Calculated properties

r2SCAN predicts that monoclinic praseodymium scandium rhodium oxide (Pr₂ScRhO₆) (space group P2₁/c, No. 14) (remark: 4f moments left out) has a total magnetic moment of 0.00 μB/formula unit. LDA+SOC gives tetragonal strontium palladium manganese germanide (SrPdMnGe₂) (space group I4̄m2, No. 119) (remark: other calculations of this phase find no net moment) a net moment of 2.83 μB/formula unit. r2SCAN gives trigonal calcium boride (Ca₇B₂) (space group P3̄m1, No. 164) (remark: the magnetic order is undecided) a magnetic moment of 0.21 μB/formula unit. PBEsol+U+SOC gives trigonal Pu₂O₂S (space group P3̄m1, No. 164) (remark: other calculations of this phase find no net moment) a net magnetic moment of 9.19 μB per formula unit. r²SCAN+U+rVV10 predicts that rhombohedral manganese tin bromide (Mn₃SnBr₈) (space group R3̄m, No. 166) has a magnetic moment of 0.00 μB/formula unit. LAK predicts that Sr4SiP4 (space group P-43n) has a M_tot per f.u. of 0.00 μB. r2SCAN predicts that hexagonal uranium ruthenium boride (URu₃B₂) (space group P6/mmm, No. 191) has a total spin moment of 1.3 μB/formula unit. r²SCAN+rVV10 gives rhombohedral scandium lanthanum iron oxide (ScLa₂FeO₆) (space group R3̄, No. 148) (remark: not the ground state) a net moment per formula unit of 5.0 μB. r2SCAN gives LaV3O9 (space group P21/m) a magnetic moment of 0.00 μB per formula unit. r2SCAN gives Y2TeSe (space group R3m) (remark: the magnetic order is undecided) a net moment per formula unit of 0.00 μB. r2SCAN gives orthorhombic potassium silver germanide (K₃AgGe₄) (space group Pmmn, No. 59) a net magnetic moment of 0.00 μB/formula unit. r²SCAN+rVV10 predicts that tetragonal K₂(NO₃)(N₃) (space group P4̄2₁m, No. 113) has a total spin moment of 0.00 μB per formula unit. r2SCAN gives trigonal hafnium titanium tantalum nitride (HfTi₂TaN₄) (space group P3̄m1, No. 164) a magnetic moment of 0.00 μB per formula unit. r2SCAN gives tetragonal hafnium cobalt silicide (HfCo₄Si₂) (space group P4₂/mnm, No. 136) a magnetic moment of 5.48 μB/formula unit. r2SCAN predicts that orthorhombic sodium barium iron oxide (NaBaFeO₃) (space group Cmce, No. 64) has a total magnetic moment per formula unit of 0.00 μB. r2SCAN predicts that Sr3CuPtO6 (space group C2/c) has a total spin moment of 0.00 μB per formula unit. optB86b-vdW gives L21 Ni₂MnIn a total spin moment per formula unit of 4.19 μB. r2SCAN predicts that tetragonal Ti₄SiBi₂ (space group I4/mcm, No. 140) (remark: the magnetic order is undecided) has a net moment per formula unit of 0.00 μB. r²SCAN+rVV10 predicts that monoclinic Ba₄PdTeI₂ (space group P2/m, No. 10) has a magnetic moment of 1.57 μB per formula unit. r2SCAN predicts that rhombohedral copper hafnium nitride (CuHf₂N₃) (space group R3̄m, No. 166) has a net magnetic moment of 0.00 μB per formula unit. r²SCAN+rVV10 gives tetragonal barium calcium oxide (Ba₄CaO₅) (space group I4, No. 79) a total magnetic moment per formula unit of 0.00 μB. PBEsol gives orthorhombic cobalt aluminum indium germanide (Co₄AlIn₂Ge) (space group Pmmm, No. 47) (remark: another spin order may be lower) a magnetic moment of 1.85 μB per formula unit. PBE predicts that hexagonal vanadium manganese aluminum carbide (VMnAlC) (space group P6̄m2, No. 187) (remark: another spin order may be lower) has a total magnetic moment of 1.34 μB/formula unit. r2SCAN gives tetragonal calcium nickel iridium silicide (CaNiIrSi₂) (space group I4̄m2, No. 119) a magnetic moment per formula unit of 0.00 μB. r2SCAN predicts that LaIrSn (space group P-62m) has a magnetic moment per formula unit of 0.00 μB. r2SCAN gives rhombohedral Th₄C₃As (space group R3̄m, No. 166) a net magnetic moment of 0.00 μB per formula unit. r²SCAN+D4 predicts that 1T'''-MoS₂ has a total magnetic moment of 0.00 μB per formula unit. HSE06 predicts that tetragonal barium manganese antimonide (BaMnSb) (space group P4/nmm, No. 129) (remark: not the ground state) has a magnetic moment of 4.10 μB/formula unit. r²SCAN+U gives NiGeO3 (space group R-3) a net moment per formula unit of 0.00 μB. r2SCAN predicts that orthorhombic V₃GeC (space group Cmcm, No. 63) has a net moment of 0.00 μB/formula unit. PBE gives GdScF6 (space group P-3m1) (remark: another spin order may be lower) a magnetic moment of 7.00 μB per formula unit. vdW-DF-cx gives rock-salt VN (space group Fm-3m) a magnetic moment of 0.00 μB per formula unit.